## Ca2MnAl2Si3O12(OH) (P21/m), (001) surface, ending in H (out of O2H) over O, O (out of CaO) and 2 Al, from the bulk band edges
r2SCAN+U results
surface electron affinity: 4.26 eV

## BaSrAs2 (P-62m, #189)
r2SCAN+rVV10 results
rms displacement at 298 K (Ba, c): 0.107 Å
rms displacement at 298 K (Ba, perpendicular to c): 0.102 Å
rms displacement at 298 K (Sr, c): 0.109 Å
rms displacement at 298 K (Sr, perpendicular to c): 0.109 Å
rms displacement at 298 K (As, c): 0.104 Å
rms displacement at 298 K (As, perpendicular to c): 0.114 Å

## Y4AsS3 (I4/mmm), on the lattice of Y4SbS3
r²SCAN results
density of states within about 0.2 eV of the Fermi level: 0.422 states/eV per atom

## disilicon dinitride oxide (Cmc21, #36), vacancy–Al complex (V_O–Al_Si)
HSE results
transition level above valence band (+1/-1): 2.12 eV
transition level below conduction band (+1/-1): 4.48 eV

## K2CaMgP2 (Ibam, #72)
r2SCAN+rVV10 results
energy above hull: 14 meV/atom
cohesive energy: 3.04 eV/atom
density: 2.05 g/cm³

## CaGaAlSi (P-3m1, #164)
GGA-PBEsol results
mean energy of a set of vacancies: 1.80 eV

## C18H16BrNO4 (P21, #4)
r2SCAN+rVV10 results
nearest neighbours (H–O): 0.98 Å
nearest neighbours (C–H): 1.08 Å
nearest neighbours (C–O): 1.21 Å
nearest neighbours (C–N): 1.36 Å
nearest neighbours (C–C): 1.38 Å
nearest neighbours (C–Br): 1.90 Å

## Ba2Zn2ClF7 (P21/m)
r²SCAN results
isochoric specific heat at 298 K: 0.471 J/(g K)